Calculated properties

When PaIr3 in Pm-3m is calculated with r2SCAN, the conventional cell volume (4 atoms) is 67.08 Å³.
We ran r2SCAN+rVV10 on orthorhombic copper rhodium tin sulfide CuRhSnS4 in Imma and found that its conventional cell volume is 516.6 Å³ and its number of formula units Z is 4.
We ran BEEF-vdW on Cu3TaS3Te in R3m and found that its conventional cell volume (hexagonal axes, Z = 3) is 554.6 Å³.
We ran HISS on monoclinic Al5N2Sb2P in Cm and found that its conventional cell volume is 357.5 Å³ and its number of formula units Z is 2.
When KNa3Cu4S4 in C2/m is calculated with PBEsol, the conventional cell volume is 444.8 Å³, the number of formula units Z is 2 and the volume per atom is 18.53 Å³.
We ran PBE on monoclinic indium aluminum gallium nitride In2AlGaN4 in Pm and found that its conventional cell volume (8 atoms) is 107.5 Å³.
We ran r2SCAN+U on Na4Ni7O16 in P-1 and found that its conventional cell volume (27 atoms) is 293.2 Å³.
When orthorhombic strontium scandium selenide SrSc2Se4 in Pnma is calculated with r2SCAN+rVV10, the conventional cell volume (28 atoms) is 694.7 Å³ and the volume per atom is 24.81 Å³.
We ran PBEsol on orthorhombic Ca-Pd-In compound Ca2Pd2In in Immm and found that its conventional cell volume is 223.8 Å³ and its number of formula units Z is 2.
We ran r2SCAN+SOC on monoclinic niobium tungsten titanium carbide Nb2WTiC4 in Cm and found that its conventional cell volume is 177.4 Å³, its number of formula units Z is 2 and its volume per atom is 11.09 Å³.
When K2NiF4-type Ba2RuO4 in I4/mmm is calculated with SevenNet-0 (machine-learned potential), the conventional cell volume is 222.7 Å³ and the number of atoms in the cell is 14.
When cubic Ta-Cr compound TaCr2 in Fd-3m is calculated with PET-OMAD-S (machine-learned potential), the conventional cell volume (Z = 8) is 322.3 Å³.